formula  symmetry  case  method  remark  result
GaAl3P2Sb2  Amm2  Pb_Ga center, 1 in every 4 substituted  HSE06  -  theoretical energy separation between the highest filled and lowest empty states 0.000 eV
In7P2As2Sb3  P1  Te_Sb center (site 1 of 3), 1 in every 6 substituted  LDA  -  theoretical energy separation between the highest filled and lowest empty states 0.000 eV
HfZrSSe3  P-3m1  Bi_Hf center, 1 in every 8 substituted  TASK  -  theoretical energy separation between the highest filled and lowest empty states 0.000 eV
In7GaSe6S2  P3m1  neutral Ga-on-In antisite (site 7 of 7), 48-atom cell  rVV10  -  theoretical energy separation between the highest filled and lowest empty states 0.025 eV
chalcopyrite AgGaS2  I-42d  Pt substituting for Ag, 1 in 8  LDA  doubtful: the moment doesn't fit the electron count, so bands are partly filled on this k-mesh  theoretical energy separation between the highest filled and lowest empty states 0.000 eV
HfSnS2Se2  C2  -  PBEsol  -  theoretical energy separation between the highest filled and lowest empty states 0.031 eV
Hg3Se2Te  Pmm2  In substituting for Hg (site 4 of 4), 1 in 12  PBEsol  -  theoretical energy separation between the highest filled and lowest empty states 0.000 eV
RhF3  Fd-3m  V_Rh^{0} center, calculated in a cell of 32 atoms  HSE06  -  theoretical energy separation between the highest filled and lowest empty states 0.348 eV; net spin magnetisation per cell 3 μ_B; largest local spin magnetic moment μ_spin 0.554 μ_B
BaSrBiAt  R3m  V_Sr^{0} center, calculated in a cell of 28 atoms  DSH  -  theoretical energy separation between the highest filled and lowest empty states 1.064 eV; net spin magnetisation per cell 2 μ_B; largest local spin magnetic moment μ_spin 0.259 μ_B
CuAlSnSe4  Imma  Hg substituting for Cu, 1 in 4  PBEsol  -  theoretical energy separation between the highest filled and lowest empty states 0.000 eV
Mg3Nb6O11  P-3m1  Li_Mg center (4-fold site), 1 in every 9 substituted  HSE06  -  theoretical energy separation between the highest filled and lowest empty states 0.000 eV